formula	space group	system	theory	remark	result
HgCs2I2F2	I4/mmm	-	r²SCAN+rVV10	-	VB1–VB2 splitting 0.13 eV
YbNi4Au	F-43m	-	r2SCAN	-	real relative permittivity (n² − k²) at 633 nm -10; imaginary part of the dielectric function at 633 nm 23
CoTi2B2	Cmmm	-	r2SCAN	-	elastic stiffness C44 159 GPa; elastic stiffness C55 223 GPa; elastic stiffness C66 151 GPa
Y5Si2As2	Cmce	-	r2SCAN	-	formation energy from the elements -1.22 eV per atom
Zn3Cu2Sr	P6/mmm	-	r2SCAN	metallic, and in good metals electrons carry most of the heat	bulk modulus divided by modulus of rigidity 2.49; longitudinal speed of sound 4.18 km s⁻¹; v_t 2.14 km s⁻¹; v_m 2.39 km s⁻¹; T_Debye 276 K; κ_L,min 0.71 W m-1 K-1
KTl2Sc3F12	R-3m	-	r2SCAN	-	hole effective mass in the ab plane 6.8 mₑ; c-axis hole effective mass 1.2 mₑ
Zn3AgCa4	Pmm2	-	r2SCAN	-	shortest Zn–Zn distance 2.61 Å; Ag–Zn nearest-neighbor distance 2.66 Å; Ca–Zn nearest-neighbor distance 3.14 Å; Ca–Ag nearest-neighbor distance 3.19 Å
UCa2N3	Immm	-	r2SCAN	-	distance to the convex hull 25 meV/atom; cohesive energy 5.56 eV per atom; density ρ 6.72 g cm⁻³; formation enthalpy with spin-orbit coupling -1.582 eV per atom
ReSnS4	C2/m	pressure: 2 GPa	rVV10	-	magnetization M 0.00 μB per atom
Cu2K2Te5	Cmcm	-	r²SCAN+rVV10	-	perceptual lightness L* 67; color coordinate a* -6; b* value 8; metric chroma C*_ab 10
MgBe3Se4	P-43m	-3% biaxial strain in the (001) plane	r2SCAN	-	CBM effective mass 0.41 mₑ
Cd4CaF10	I4/mmm	-	r²SCAN shifted to the HSE06 gap	-	direct absorption edge (α = 1 μm⁻¹) 6.22 eV; calculated absorption onset relative to the band gap 0.73 eV; direct absorption edge (α = 10 μm⁻¹) 6.63 eV; direct absorption coefficient at 589 nm 0.00 per μm; limiting efficiency of a 0.5-micrometre-thick solar cell based on the direct absorption spectrum 0.0 %